Al2In5P4As3 (space group R3m, rhombohedral) / HSE06 / softest optical mode frequency at q = 0 (negative if unstable): 31.17 cm⁻¹
rubidium tin indium fluoride (RbSnInF6) (space group P1, triclinic) / PET-MAD-S 1.6 (machine-learned potential) (remark: doubtful) / softest optical mode frequency at q = 0 (negative if unstable): 40.07 cm⁻¹
Ta-Mo-Ru-Pt compound TaMoRu4Pt2 (space group I4/mmm, tetragonal) / SevenNet-l3i5 (machine-learned potential) / softest optical mode frequency at q = 0 (negative if unstable): -73.07 cm⁻¹
RbScCdBr6 (space group P312) / PBEsol / softest optical mode frequency at q = 0 (negative if unstable): 30.64 cm⁻¹ / orientationally averaged electronic relative permittivity εr,∞: 3.351 / long-wavelength index of refraction (isotropic average): 1.831 / refractive index difference ne − no: -0.196
TaRh2Zn (space group P4/mmm) / PBEsol / softest optical mode frequency at q = 0 (negative if unstable): 119.2 cm⁻¹
Cd4Zn3S5Te2 (space group R3m), +0.5% biaxial strain in the (0001) plane / PET-OMat-S+D3(BJ) (machine-learned potential) / softest optical mode frequency at q = 0 (negative if unstable): 16.04 cm⁻¹
indium gallium aluminum antimonide (InGa3AlSb5) (space group R3m, rhombohedral) / r²SCAN / softest optical mode frequency at q = 0 (negative if unstable): 30.79 cm⁻¹
K4OCl2 (space group I4/mmm, tetragonal) / SevenNet-l3i5 (machine-learned potential) / softest optical mode frequency at q = 0 (negative if unstable): 37.08 cm⁻¹
Ba-Au-Bi compound BaAu2Bi2 (space group P21/m, monoclinic) / PBEsol / softest optical mode frequency at q = 0 (negative if unstable): 27.54 cm⁻¹
GeSi3 (space group R3m, rhombohedral) / r²SCAN / softest optical mode frequency at q = 0 (negative if unstable): 101.3 cm⁻¹ / direction-averaged lattice contribution to the thermal conductivity at 300 K: 79.84 W/m-K / lattice contribution to the thermal conductivity normal to the c axis at 300 K: 86.06 W/m-K / lattice thermal conductivity in the c direction at 300 K: 67.40 W/m-K / average κL at 300 K (isotopically pure): 90.91 W/m-K; vs measured: Si0.75Ge0.25 (alloy, amorphous): thermal conductivity 0.76 W/(m K) (film, differential 3-omega), thermal conductivity 0.76 W/(m K) (298 K, cross-plane, sputtered film)
Zr2As2S (space group I4/mmm, tetragonal) / PET-MAD-S 1.6 (machine-learned potential) / softest optical mode frequency at q = 0 (negative if unstable): 74.24 cm⁻¹
In2Si2S5O (space group Cm, monoclinic) / SevenNet-l3i5 (machine-learned potential) / softest optical mode frequency at q = 0 (negative if unstable): 44.61 cm⁻¹
PbIn2Br2I2 (space group C2/m, monoclinic), +2.4% (100) biaxial strain / r²SCAN / softest optical mode frequency at q = 0 (negative if unstable): 20.31 cm⁻¹ / orientationally averaged electronic relative permittivity εr,∞: 5.767 / long-wavelength index of refraction (isotropic average): 2.401
PbSWO6 (space group P3, trigonal) / SevenNet-0 (machine-learned potential) / softest optical mode frequency at q = 0 (negative if unstable): 45.13 cm⁻¹
Ag3UO4 (space group I4/mmm) / PBEsol / softest optical mode frequency at q = 0 (negative if unstable): -39.59 cm⁻¹
Ga2Al3N4As (space group R3m, rhombohedral) / SevenNet-l3i5 (machine-learned potential) (remark: doubtful: it relaxed to a cell whose proportions differ from the given one's by over 8%) / softest optical mode frequency at q = 0 (negative if unstable): 50.79 cm⁻¹
cinnabar (HgS) (space group P3221, trigonal) / HSE06+D3 / softest optical mode frequency at q = 0 (negative if unstable): 32.66 cm⁻¹
rock-salt CdS (space group Fm-3m), +4.5% uniaxial strain along [001], other dimensions held / HSE06 / softest optical mode frequency at q = 0 (negative if unstable): -59.41 cm⁻¹
Hf-Fe-Al compound Hf3FeAl4 (space group P4/mmm, tetragonal) / PET-OMat-S (machine-learned potential) / softest optical mode frequency at q = 0 (negative if unstable): 65.75 cm⁻¹
cotunnite HfO2, -1.2% (001) biaxial strain / PBEsol / softest optical mode frequency at q = 0 (negative if unstable): 84.37 cm⁻¹ / orientationally averaged electronic relative permittivity εr,∞: 5.775 / long-wavelength index of refraction (isotropic average): 2.403; vs measured: unstrained HfO2 (phase not stated): electronic permittivity 4 (from refractive index squared), refractive index 1.95 (infrared)
magnesium tin oxide (Mg3SnO) (space group Pm-3m, cubic), cell parameters taken from Mg3GeO / r²SCAN / softest optical mode frequency at q = 0 (negative if unstable): 193.5 cm⁻¹
PtAg3 (space group Pm-3m), +1% biaxial strain in the (111) plane / r²SCAN / softest optical mode frequency at q = 0 (negative if unstable): 106.5 cm⁻¹
AlB2-type CrB2 (space group P6/mmm), +2.25% shear strain between [1-100] and [11-20] / r²SCAN / softest optical mode frequency at q = 0 (negative if unstable): 421.9 cm⁻¹
HP1-SiS2 / r2SCAN+D3(BJ) / softest optical mode frequency at q = 0 (negative if unstable): 83.44 cm⁻¹